Task: estimate the DFT (PBEsol) result for NiGaSn$_{2}$O$_{6}$ (space group R3) (remark: another spin order may be lower).
Answer: net moment per formula unit 1.47 μB

Q: What does r2SCAN+rVV10 give for NbVTe$_{2}$Cl$_{6}$O$_{2}$F$_{8}$ (space group Pm)?
A: The net moment per formula unit is 0.00 μB.

Q: What does HSE06+D3 give for C$_{6}$H$_{2}$O$_{2}$N$_{4}$Se$_{9}$S$_{2}$ (space group C2)?
A: The net moment per formula unit is 0.00 μB.

Q: What does r2SCAN+rVV10 give for AuClF (space group P-1)?
A: The net moment per formula unit is 0.00 μB.

Task: estimate the DFT (r2SCAN) result for FePt$_{2}$ (space group I4/mmm).
Answer: net moment per formula unit 3.89 μB

Task: estimate the r2SCAN+rVV10 result for CuAu-ordered InGaP2 (space group P-4m2).
Answer: net moment per formula unit 0.00 μB

Task: estimate the DFT (r2SCAN) result for MgTiIn$_{2}$ (space group P4/mmm).
Answer: net moment per formula unit 0.00 μB

Task: estimate the DFT (r2SCAN) result for RbPbBiF$_{6}$ (space group Cmcm).
Answer: net moment per formula unit 0.00 μB